PET-OMat-S (machine-learned potential) predicts that CeCo2Si2 (I4/mmm, tetragonal) has a cell volume V of 151.8 Å³ and a number of formula units Z of 2.